First-principles data

formula; space group; system; functional; remark; result; observed
RaAg2SiS4; I222; -; DFT-PBEsol; -; calculated direct band gap 1.234 eV; -
ScIr2; P63/mmc; -; DFT-r2SCAN; -; "wavelength at the reflectance minimum 740 nm; reflectance at the dip 60 %"; -
CrTiO3(OH); Pmc21; -; DFT-HSE06; -; maximum absolute local magnetic moment on Cr (atomic-sphere integration) 2.42 μB; -
Ta2Ru3Pd3; Pmmm; -; DFT-r2SCAN; -; "CIELAB lightness L* 83; a* 1; b* coordinate in CIELAB colour space 0.00; chroma C* 1"; -
In2Mo5O10; C2/m; -; DFT-r2SCAN; -; formation enthalpy -1.70 eV/atom; -
Cs6GaSb3; P21/m; (001) surface, terminated by Cs over Cs and Sb, from the bulk band edges; DFT-HSE06; -; surface electron affinity χ 0.78 eV; -
Ba2MnB6O12; R-3; (10-11) surface, terminated by O over O; r2SCAN+U; -; atom-projected moment m of the Mn atoms closest to the surface 4.05 μB; -
AgZnGaF6; P-31c; -; r2SCAN shifted to the HSE06 gap; -; "direct-transition absorption onset at α = 1 × 10⁴ cm⁻¹ 4.81 eV; calculated energy difference ΔE (absorption onset minus band gap) 0.69 eV; direct-transition absorption onset at α = 10 × 10⁴ cm⁻¹ 7.63 eV; coefficient of direct absorption for 589 nm light 0.00 per μm; limiting efficiency of a 0.5-micrometre-thick solar cell based on the direct absorption spectrum 0.0 %"; -
Pd2PtTe6; R-3; -; DFT-PBEsol; -; "density 9.008 g/cm^3; ⟨d_NN⟩ 2.692 angstrom; a 6.995 angstrom; c-axis lattice parameter 15.31 angstrom; avg. distance from Pd to its 6 NNs 2.699 angstrom; avg. distance from Pt to its 6 NNs 2.691 angstrom"; -
Y3Ir5B2; P4/mbm; -; DFT-r2SCAN; -; "principal EFG component V_zz at the B site 0.31 ×10²¹ V/m²; B NQCC (absolute value) 0.308 MHz"; -
CuMoO4-III; P-1; -; DFT-r2SCAN; -; "d(log moment)/d(log volume) 0.13; B 76.4 GPa"; bulk modulus = 62 GPa (α, powder, third-order Birch-Murnaghan fit, B0' = 5.1, high-pressure XRD)
HfCuGe2; P4/nmm; -; DFT-r2SCAN; -; "Δ_SC 0.094 meV; λ_L 48 nm; SC coherence length (ξ) 980 nm; electronic specific heat coefficient γ including electron-phonon enhancement 5.1 mJ/(K² mol of formula units); density of states at the Fermi level for both spins 0.37 per eV per atom; intraband plasma frequency Ω_p 4.9 eV"; -
BaAl2Ge2; Pnma; (101) surface, terminated by Ba (out of BaAl) over Al; DFT-r2SCAN; -; E_vac − E_F 2.57 eV; -
LaIrAl2; R3m; (11-20) surface, 10.9 Å film; DFT (LDA); -; electronic DOS in a window of about ±0.2 eV centered on the Fermi energy 0.579 states/eV per atom; -
AlF3 (10−10) covered by Cu (111); -; -; r2SCAN+rVV10; -; film–substrate separation 2.52 angstrom; -
K2Nb3O5Cl7; C2/c; -; DFT-r2SCAN; -; "K 3p PDOS per atom integrated over occupied states 6.0; centroid of the occupied K 3p PDOS (E_VBM = 0) -11.40 eV; Nb 4d PDOS per atom integrated over occupied states 2.6; centroid of the occupied Nb 4d PDOS (E_VBM = 0) -3.28 eV; O 2p PDOS per atom integrated over occupied states 4.7; centroid of the occupied O 2p PDOS (E_VBM = 0) -2.54 eV"; -
Na2UF8; I4/mmm; Na vacancy, in the growth that favours it most; r2SCAN with HSE06 band edges; -; "E_f(q = 0, E_F = E_VBM) 2.49 eV; E_f(q = -1, E_F = E_VBM) 3.91 eV"; -
LuY3O6; C2; nickel atom occupying a lutetium lattice site (Ni_{Lu}), site at 0 0 0, multiplicity 2, Wyckoff letter a; DFT-HSE06; further charges may be stable; "(3+/0) CTL above the VBM 0.66 eV; (3+/0) CTL below the CBM 4.93 eV; (0/−) CTL above the VBM 1.29 eV; (0/−) CTL below the CBM 4.30 eV; (−/2−) CTL above the VBM 4.39 eV; (−/2−) CTL below the CBM 1.20 eV"; -
La4PtSe3; Cmmm; -; r2SCAN+rVV10; metallic, and in good metals electrons carry most of the heat; "ratio of bulk to shear moduli (K/G) 2.19; longitudinal wave speed c_L 3.96 km s⁻¹; shear sound velocity 2.11 km s⁻¹; average sound velocity 2.36 km s⁻¹; Debye temp. 230 K; κ_L,min 0.49 W/(m K)"; -
Ti3NbN4; Pm-3m; -; DFT-r2SCAN; -; incompressibility 302 GPa; -
Gd3YO6; R-3; (14-50) surface, terminated by O (out of GdO) over O, Gd (out of GdO) and Gd4Y2O8, from the bulk band edges; DFT-HSE06; -; surface electron affinity χ 0.61 eV; -
Y4Te3Se2S2; C2/m; electrons; HSE06+SOC; -; maximum S²σ/τ at 300 K for abs(S) ≥ 100 μV/K 27 ×10¹⁰ W/(m K² s); -
NiPd11Tl4H3; Pmmm; double counting: fixed, bands: r2scan, kelvin: 600; r2SCAN+DMFT at 600 K with a fixed double counting; -; relative DMFT spectral weight of the magnetic ions at the poorer gap edge (taken as 0 for no gap or a gap set by a wide band) 0.00 %; -
K2PbSeS; P21/m; -; DFT-HSE06; -; calculated band gap E_g 1.74 eV; -
AcAu3Si; I4mm; -; DFT-r2SCAN; -; "average atomic basin volume of actinium from Bader analysis 24.1 Å^3; average atomic basin volume of gold from Bader analysis 24.0 Å^3; average atomic basin volume of silicon from Bader analysis 13.5 Å^3"; -
MnFe2CoP2; Pmc21; -; DFT-r2SCAN; -; volume per atom 11.2 A^3/atom; -
TaV3Ru4; Im-3m; double counting: fixed, bands: r2scan, kelvin: 600; r2SCAN+DMFT at 600 K with a fixed double counting; -; relative DMFT spectral weight of the magnetic ions at the poorer gap edge (taken as 0 for no gap or a gap set by a wide band) 0.00 %; -
NbS; P-3m1; lithium atom occupying a niobium lattice site (Li_{Nb}), sublattice concentration 1/18; MACE-MPA-0 (machine-learned potential); -; substitution energy E_sub -1.20 eV; -
SnVO2; P-3; -; r2SCAN+U+rVV10; the magnetic order is undecided; "largest atomic magnetic moment 1.53 μB; magnetization 0.33 T; magnitude of the spin polarization at the Fermi level 66 %; energy change from FM to the most stable non-FM ordering 0.0 meV per magnetic atom"; -
rhombohedral LaAlO3; R-3c; Ca on La's site next to F on O's site; DFT-HSE06; -; E_b for neutral defects (positive means attraction) 5.36 eV; -
ZnInGaTeS3; P1; -; r2SCAN+rVV10; -; "In NQCC (absolute value) 58.1 MHz; highest pure quadrupole resonance frequency of indium 9.68 MHz; principal EFG component V_zz at the Ga site 0.92 ×10²¹ V/m²; Ga-site field-gradient asymmetry parameter 0.64; Ga NQCC (absolute value) 3.81 MHz; highest pure quadrupole resonance frequency of gallium 2.03 MHz"; -
DyAl3Cl12; P3112; hydrogen interstitial (H_{i}); DFT-HSE06; 4f levels left out; "(+/−) CTL above the VBM 2.94 eV; (+/−) CTL below the CBM 2.77 eV"; -